{"formula": "monoclinic CaTi3(BO3)4", "sg": "C2", "xc": "r²SCAN+U", "dNN(B–O) [Å]": 1.35, "dNN(Ti–O) [Å]": 1.90, "dNN(Ca–O) [Å]": 2.36}
{"formula": "hexagonal ThGa2", "sg": "P6/mmm", "xc": "r²SCAN", "Ga–Ga nearest-neighbor distance [Å]": 2.44, "dNN(Th–Ga) [Å]": 3.25}
{"formula": "monoclinic Rb5KH6", "sg": "C2/m", "xc": "r²SCAN+rVV10", "dNN(K–H) [Å]": 2.87, "dNN(Rb–H) [Å]": 2.94}
{"formula": "rhombohedral platinum sesquisulfide", "sg": "R-3m", "xc": "r²SCAN+rVV10", "dNN(Pt–S) [Å]": 2.31}
{"formula": "orthorhombic NiAu14Sn", "sg": "Amm2", "xc": "r²SCAN", "Au–Au nearest-neighbor distance [Å]": 2.83, "dNN(Ni–Au) [Å]": 2.85, "dNN(Au–Sn) [Å]": 2.87}
{"formula": "Ba2AlSn2", "sg": "C2/m", "xc": "r²SCAN", "dNN(Al–Sn) [Å]": 2.63, "dNN(Ba–Sn) [Å]": 3.64, "dNN(Ba–Al) [Å]": 3.66}
{"formula": "La4YMg5", "sg": "P4/mmm", "xc": "r²SCAN", "dNN(Y–Mg) [Å]": 3.31, "dNN(La–Mg) [Å]": 3.43}
{"formula": "rhombohedral Zn17Al2", "sg": "R-3m", "xc": "r²SCAN", "Zn–Zn nearest-neighbor distance [Å]": 2.40, "dNN(Zn–Al) [Å]": 2.63}